First-principles data

ScHfN2 (space group R-3m) by Ziman's formula (on r²SCAN's electron-phonon coupling, with PBEsol's spin-orbit correction) → rise of the phonon-limited resistivity with temperature at 300 K in r2SCAN, with any correction for spin-orbit coupling 0.476 % per K
YTh3C2As2 (space group R-3m), spin-orbit: if heavy by Ziman's formula (on r²SCAN's electron-phonon coupling, with PBEsol's spin-orbit correction) → rise of the phonon-limited resistivity with temperature at 300 K in r2SCAN, with any correction for spin-orbit coupling 0.392 % per K
Rh3AlBi2 (space group P-62m), spin-orbit: if heavy by Ziman's formula (on r²SCAN's electron-phonon coupling, with PBEsol's spin-orbit correction) → rise of the phonon-limited resistivity with temperature at 300 K in r2SCAN, with any correction for spin-orbit coupling 0.346 % per K
ScHfZrN3 (space group Imm2), spin-orbit: if heavy by Ziman's formula (on r²SCAN's electron-phonon coupling, with PBEsol's spin-orbit correction) → rise of the phonon-limited resistivity with temperature at 300 K in r2SCAN, with any correction for spin-orbit coupling 0.455 % per K
Na2ScIn3Te6 (space group P-3m1) by Ziman's formula (on r²SCAN's electron-phonon coupling, with PBEsol's spin-orbit correction) → rise of the phonon-limited resistivity with temperature at 300 K in r2SCAN, with any correction for spin-orbit coupling 0.342 % per K